{"formula": "hexagonal SrPtAs", "sg": "P63/mmc", "xc": "GAM", "volume of the conventional unit cell [Å³]": 150.1, "number of atoms in the cell": 6}
{"formula": "trigonal SiOS3", "sg": "P31", "xc": "r2SCAN+rVV10", "volume of the conventional unit cell [Å³]": 348.6, "number of atoms in the cell": 15, "volume per atom [Å³]": 23.24}
{"formula": "monoclinic Cu2CaSnSe3S", "sg": "Cm", "xc": "LDA", "volume of the conventional unit cell (16 atoms) [Å³]": 384.6, "volume per atom [Å³]": 24.04}
{"formula": "monoclinic LiMoO2", "sg": "P21/m", "xc": "r2SCAN", "volume of the conventional unit cell (8 atoms) [Å³]": 73.20}